Computed values

When PaHSeBr (space group R3m) is calculated with r2SCAN+rVV10, the net magnetic moment of the monolayer is 1 μB per formula unit, the vertical distance between the top and bottom atoms of a layer is 3.74 Å, the lattice strain on going from bulk to free-standing monolayer is 0.0 %, the centre-to-centre layer separation in the crystal is 6.82 Å and the nearest atom-pair distance across the interlayer gap is 3.83 Å.